DFT results

We ran r2SCAN+rVV10 on C15H14F3N3O3 (space group P-1) and found that its hole effective mass at 6° from [1−10] is 16 m_e and its valence-band hole effective mass at an angle of 7° to the reciprocal axis c* is 47 m_e.